{"compound": "magnesium indium tin nitride MgIn2SnN4", "space_group": "Pmm2, orthorhombic", "method": "BLYP", "average DOS within approximately ±0.2 eV of the Fermi level [states/eV per atom]": 0.028}
{"compound": "Cr-Pd-Bi compound CrPd9Bi2", "space_group": "P4/mmm, tetragonal", "method": "r2SCAN+SOC", "magnetocrystalline anisotropy constant [MJ/m³]": -0.74, "magnetocrystalline anisotropy energy [meV per magnetic atom]": -0.91}
{"compound": "B2CuF8", "space_group": "C2/m, monoclinic", "method": "r2SCAN+rVV10", "band-gap shift per unit pressure [meV/GPa]": 0.5, "calculated hydrostatic deformation potential of the gap (dE_g/dlnV) [eV]": -0.01, "calculated volume deformation potential of the minimum direct band gap [eV]": -0.02, "logarithmic volume derivative of the magnetic moment": 0.01, "hydrostatic bulk modulus [GPa]": 16.3}
{"compound": "LaY3", "space_group": "R-3m", "method": "r2SCAN", "logarithmic volume derivative of the magnetic moment": 1.11, "hydrostatic bulk modulus [GPa]": 34.7}
{"compound": "K2O4PTl", "space_group": "Imm2, orthorhombic", "system": "-1.5% isotropic strain within the (001) plane", "method": "HSE06", "remark": "doubtful", "m_h* (harmonic average over directions) [m_0]": 1.121}
{"compound": "CaO6PoRa2", "space_group": "Fm-3m, cubic", "method": "r2SCAN", "electron DOS effective mass [m_0]": 0.46, "conduction band effective density of states N_c at 300 K [cm⁻³]": 7.7e+18, "gap to the next-higher conduction band [eV]": 3.71, "hole effective mass [m_0]": 2.6, "DOS effective mass m*_DOS (holes) [m_0]": 10, "effective density of states at the valence band edge at 300 K [cm⁻³]": 8.2e+20}
{"compound": "manganese indium fluoride MnIn2F6", "space_group": "Pnma, orthorhombic", "method": "r2SCAN+U", "E_f [eV per atom]": -2.63}
{"compound": "nickel tin arsenide Ni4SnAs3", "space_group": "Imm2, orthorhombic", "method": "r2SCAN", "calculated energy gap [eV]": 0.00}
{"compound": "chromium ruthenium phosphide CrRuP", "space_group": "Pnma, orthorhombic", "method": "HSE06", "calculated energy gap [eV]": 0.31}
{"compound": "barium iridium boride BaIr2B2", "space_group": "I4/mmm, tetragonal", "system": "(103) surface, top layer Ir, then B", "method": "r2SCAN", "specific surface energy [J/m²]": 1.36}
{"compound": "thortveitite-type Ge2In2O7", "method": "HSEsol", "total magnetic moment per atom [μB per atom]": 0.00}
{"compound": "AgZn2GaSe4", "space_group": "I-42m", "method": "r2SCAN", "highest polar longitudinal optical phonon frequency [cm⁻¹]": 268}
{"compound": "Sr6Sb2AsP", "space_group": "P21/c", "method": "r2SCAN+rVV10", "one-dimensional r.m.s. amplitude of vibration of strontium atoms at 0 K [angstrom]": 0.050, "one-dimensional r.m.s. amplitude of vibration of antimony atoms at 0 K [angstrom]": 0.046, "one-dimensional r.m.s. amplitude of vibration of arsenic atoms at 0 K [angstrom]": 0.045, "one-dimensional r.m.s. amplitude of vibration of phosphorus atoms at 0 K [angstrom]": 0.054}
{"compound": "Nb-Ru-Ni-Al compound NbRuNiAl", "space_group": "I-4m2, tetragonal", "system": "under an applied pressure of 6 GPa", "method": "PET-OMat-S (machine-learned potential)", "min. optical phonon freq. at Γ (imag. as negative) [cm⁻¹]": 162.9}
{"compound": "UAs", "space_group": "Pm-3m", "method": "PBEsol", "second-order elastic constant C12 [GPa]": 77.61, "second-order elastic constant C44 [GPa]": 23.15, "largest on-site spin moment [μ_B]": 2.167, "Poisson's ratio (Voigt–Reuss–Hill average)": 0.369, "isotropic aggregate V_P [km/s]": 3.499, "transverse sound velocity v_t of the polycrystalline aggregate [km/s]": 1.594, "measured": "UAs (Fm-3m): ordered moment 2.2 μB (for U)"}
{"compound": "KGdTe2", "space_group": "R-3m", "method": "PBEsol", "largest on-site spin moment [μ_B]": 6.955}